1. Zr₆ZnN (#2): r2SCAN formation energy -0.52 eV/atom
2. NbNiAs2 (Pnma): r2SCAN formation energy -0.55 eV/atom
3. Sr₂CoRu₃Si₄ (#115): r2SCAN formation energy -0.65 eV/atom
4. InSbTe₂ (#123): r2SCAN formation energy -0.21 eV/atom
5. MnScTiS₄ (#74): r2SCAN formation energy -1.67 eV/atom
6. FeIn2SnO6 (R3): r2SCAN formation energy -1.68 eV/atom
7. Cs₄(CN)I₃ (#8): r2SCAN formation energy -1.30 eV/atom
8. CoNiCu₃ (#166): r2SCAN formation energy 0.02 eV/atom
9. kesterite Cu₂ZnGeS₄ (#82): r2SCAN-L formation energy -0.53 eV/atom
10. La₅PtAu₂ (#55): r2SCAN formation energy -0.77 eV/atom
11. Pb2CoPuO8 (P2/m): r2SCAN formation energy -1.53 eV/atom
12. CdZnGa₃As₃S₂ (#8): r2SCAN formation energy -0.61 eV/atom